DFT results

Mg4In7Bi (C2/m)
functional: r2SCAN meta-GGA
absorptive part of the interband relative permittivity at 0.5 eV: 164
absorptive part of the interband relative permittivity at 0.75 eV: 114
absorptive part of the interband relative permittivity at 1 eV: 87
absorptive part of the interband relative permittivity at 1.25 eV: 60
absorptive part of the interband relative permittivity at 1.5 eV: 43
absorptive part of the interband relative permittivity at 2 eV: 22

beta-PbF₂, electrons in the conduction band
functional: HSE06 with spin–orbit coupling
300 K Seebeck coefficient when doped to 1e+18 carriers per cubic centimeter: -587 μV K⁻¹
300 K Seebeck coefficient when doped to 1e+19 carriers per cubic centimeter: -389 μV K⁻¹
300 K Seebeck coefficient when doped to 1e+20 carriers per cubic centimeter: -199 μV K⁻¹
300 K Seebeck coefficient when doped to 1e+21 carriers per cubic centimeter: -59 μV K⁻¹

AlTaO₄ (No. 13)
functional: HSE06 hybrid DFT
calculated bandgap: 5.32 eV

Sc6Pd5Bi (Immm)
functional: r2SCAN meta-GGA
DOS at E_F with SOC: 0.52 per eV per atom

(001) CaMnSb₂ surface (No. 129), terminated by Ca over Sb
functional: r2SCAN+rVV10
work function: 2.18 eV

Y₆RuAg₅ (No. 65)
functional: r2SCAN meta-GGA
Y 4d partial density of states at the Fermi level per eV per Y atom: 0.89
Ru 4d partial density of states at the Fermi level per eV per Ru atom: 0.53
Ag 4d partial density of states at the Fermi level per eV per Ag atom: 0.077

PtF₃ (No. 148)
functional: HSE06 hybrid DFT
calculated minimum direct band gap: 2.79 eV

Pb2CdS2Se (Cm), +3% biaxial strain in the (001) plane
functional: HSE06 hybrid DFT
calculated bandgap: 1.42 eV